Calculated properties

Q: What does PET-OMat-S (machine-learned potential) give for orthorhombic ScZrNi4Ga2 (space group Amm2, No. 38)?
A: The cell volume is 233.7 Å³ and the number of formula units Z is 2.

Task: estimate the r2SCAN+rVV10 result for ZnCr2F12 (space group P-1).
Answer: conventional cell volume 175.7 Å³, number of atoms in the cell 15 and volume per atom 11.71 Å³

Task: estimate the DFT-r2SCAN result for monoclinic Ba2Ti2Te5 (space group Pm, No. 6).
Answer: cell volume 1242 Å³, number of formula units Z 4 and volume per atom 34.49 Å³

Task: estimate the PET-OMat-S (machine-learned potential) result for monoclinic Sn2Si3Ge3 (space group Cm, No. 8).
Answer: unit cell volume (16 atoms) 404.1 Å³